r²SCAN+rVV10 predicts that amorphous In37Sn36Zn27 oxide (remark: a learned potential made the glass) has a mean Born charge (In) of 3.31 e, a mean Born charge (O) of -2.11 e, a mean Born charge (Sn) of 4.02 e and a mean Born charge (Zn) of 2.19 e.